Simulation summary

| Formula | Space group | Method | Work of adhesion to sapphire(0001) (r2SCAN+rVV10) [J/m²] | Wetting ratio W$_{a}$/W$_{c}$ on α-Al₂O₃(0001) from r2SCAN with rVV10 dispersion |
|---|---|---|---|---|
| BaIrGa$_{6}$ | P4/mmm | r2SCAN+rVV10 | 1.37 | 0.60 |